Simulation summary

PoTe₃Cl₄ in Cm
functional: optPBE-vdW
unit cell volume (Z = 2): 508.8 Å³

barium tantalum selenide (BaTa₂Se₄) in Pmm2
functional: r2SCAN+rVV10
volume of the unit cell: 345.9 Å³
number of formula units Z: 2
volume per atom: 24.71 Å³

B1 BaTe
functional: LAK
unit cell volume (Z = 4): 365.8 Å³

C₉H₆FeO₈ in P1̄
functional: r2SCAN+rVV10
unit cell volume: 539.5 Å³
number of formula units Z: 2
volume per atom: 11.24 Å³

Rh-Ga compound RhGa₂ in P4/mmm
functional: DFT-LDA
unit cell volume: 48.77 Å³
number of formula units Z: 1

KPO₃ in P2₁3
functional: r2SCAN meta-GGA
unit-cell volume: 1036 Å³
number of atoms in the cell: 60

Ra2TeSe in R-3m
functional: r2SCAN+rVV10
unit cell volume (hexagonal axes, 12 atoms): 516.0 Å³

Fe-Co-Ga compound Fe₅Co₆Ga in Cmmm
functional: r2SCAN meta-GGA
unit cell volume (24 atoms): 275.5 Å³

Tl₂GeS in I4̄2d
functional: revPBE0
volume of the unit cell (Z = 4): 492.8 Å³

Th in Fm-3m
functional: r2SCAN meta-GGA
unit cell volume: 129.6 Å³
number of atoms in the cell: 4

calcium telluride (CaTe₂) in I4/mcm
functional: DFT (PBEsol)
cell volume: 360.4 Å³
number of atoms in the cell: 12

Nb₂CSn MAX phase in P6₃/mmc
functional: DFT (PBE)
cell volume (8 atoms): 127.8 Å³

LiPSe₂ in Cm
functional: DFT (PBEsol)
unit-cell volume (Z = 2): 154.5 Å³

strontium copper silicide (SrCu₄Si₃) in P4/mmm
functional: r2SCAN meta-GGA
volume of the conventional unit cell: 127.0 Å³
number of atoms in the cell: 8

Sr-Hg-Sn compound Sr₂HgSn in Fm3̄m
functional: r2SCAN meta-GGA
cell volume V (Z = 4): 522.7 Å³
volume per atom: 32.67 Å³

Sn₅Ge₄Si₃ in P3m1
functional: r2SCAN meta-GGA
volume of the unit cell (Z = 1): 323.2 Å³
volume per atom: 26.94 Å³

YAgS2 in P-421m
functional: SCAN+rVV10
unit cell volume: 172.8 Å³
number of atoms in the cell: 8

yttrium niobium oxide (Y₃NbO₇) in Cmcm
functional: SevenNet-0+D3(BJ) (machine-learned potential)
unit cell volume (Z = 4): 580.5 Å³
volume per atom: 13.19 Å³

titanium molybdenum nitride (TiMoN) in P3m1
functional: DFT (PBEsol)
conventional cell volume (3 atoms): 35.88 Å³

rubidium sodium oxide (RbNaO) in P4/nmm
functional: PET-MAD-S 1.6 (machine-learned potential)
cell volume V: 107.4 Å³
number of formula units Z: 2
volume per atom: 17.89 Å³

costibite CoSbS in Pmn2₁
functional: DFT-LDA
unit cell volume (Z = 2): 97.61 Å³
volume per atom: 16.27 Å³

Mo-Co-Pt compound MoCoPt₂ in Pmma
functional: r2SCAN meta-GGA
conventional cell volume: 114.6 Å³
number of formula units Z: 2

As₄O₂SeS₃ in Cm
functional: rev-vdW-DF2
unit-cell volume (Z = 2): 390.8 Å³

rutile SnO₂
functional: AM05
cell volume (Z = 2): 75.65 Å³